Calculated properties

We ran r2SCAN (Freysoldt) on 3-fold coordinated VO with a neighboring La atom in HfO₂ for Δμ(O) = −2 eV (remark: Fermi level 2 eV below the conduction edge) and found that its E_form is 3.90 eV.